Calculated properties

## KZn₂(BO₃)Cl₂ [R32], S dopant on a Cl site, in the growth that favours it most
r2SCAN with HSE06 band edges results
defect formation enthalpy with the Fermi energy at midgap: 2.05 eV

## MgHgSn₂P₄ [I-4], Sb dopant on a Sn site, site 2d at 0 0.5 0.75, in the growth that favours it most
r2SCAN+rVV10 with HSE06 band edges results
defect formation enthalpy with the Fermi energy at midgap: 0.94 eV

## TeO3 [R-3c], interstitial Te, in equilibrium with the phases into which the crystal would decompose
r2SCAN with HSE06 band edges results
defect formation enthalpy with the Fermi energy at midgap: 1.41 eV

## Cu₂AlBS₄ [I-4], Ni dopant on a Cu site, site 2c at 0 0.5 0.25, in the growth that favours it most
r2SCAN with HSE06 band edges results
defect formation enthalpy with the Fermi energy at midgap: 0.45 eV

## YAuS₂ [R-3m], H interstitial, in the growth that favours it most
r2SCAN+rVV10 with HSE06 band edges results
remark: further charges may be stable
defect formation enthalpy with the Fermi energy at midgap: 1.59 eV

## Cu₂MgSiTeSe₃ [Cm], Se vacancy, site 2a at 0.89 0 0.74, in the growth that favours it most
r2SCAN with HSE06 band edges results
remark: further charges may be stable
defect formation enthalpy with the Fermi energy at midgap: 2.09 eV

## rhombohedral LaGaO₃, Zr dopant on a La site, in the growth that favours it most
r2SCAN with HSE06 band edges results
remark: further charges may be stable
defect formation enthalpy with the Fermi energy at midgap: 1.37 eV

## MgHgZn₂S₄ [I-42m], Li dopant on a Zn site, in the growth that favours it most
r2SCAN with HSE06 band edges results
defect formation enthalpy with the Fermi energy at midgap: 0.15 eV

## stibnite-type BiSbSe₃, Se self-interstitial, in the growth that favours it most
r2SCAN+rVV10 with HSE06 band edges results
remark: further charges may be stable
defect formation enthalpy with the Fermi energy at midgap: 1.01 eV

## In₂TeSe₄ [I4/m], Te vacancy, in the growth that favours it most
r2SCAN+rVV10 with HSE06 band edges results
defect formation enthalpy with the Fermi energy at midgap: 1.23 eV

## C₁₇H₁₆N₂ [P-1], O dopant on a N site, site 2i at 0.17 0.87 0.19, in equilibrium with the phases into which the crystal would decompose
r2SCAN+rVV10 with HSE06 band edges results
defect formation enthalpy with the Fermi energy at midgap: 0.98 eV

## HfSnO₄ [Cmmm], O self-interstitial, in the growth that favours it most
r2SCAN with HSE06 band edges results
remark: further charges may be stable
defect formation enthalpy with the Fermi energy at midgap: 3.17 eV

## alpha-Bi₂Mo₃O₁₂, F dopant on an O site, site 4e at 0.38 0.21 0.43, in the growth that favours it most
r2SCAN with HSE06 band edges results
remark: further charges may be stable
defect formation enthalpy with the Fermi energy at midgap: -0.21 eV

## BaCa(CO₃)₂ [P321], antisite Ca on the Ba sublattice, in the growth that favours it most
r2SCAN with HSE06 band edges results
remark: further charges may be stable
defect formation enthalpy with the Fermi energy at midgap: 0.33 eV

## ordered In₀.₁₂₅Ga₀.₈₇₅As [F-43m], C dopant on an As site, site 16e at 0.13 0.13 0.13, in the growth that favours it most
r2SCAN with HSE06 band edges results
defect formation enthalpy with the Fermi energy at midgap: 1.69 eV

## YBiO₃ [Pnma], antisite Bi on the Y sublattice, in the growth that favours it most
r2SCAN with HSE06 band edges results
remark: further charges may be stable
defect formation enthalpy with the Fermi energy at midgap: 0.38 eV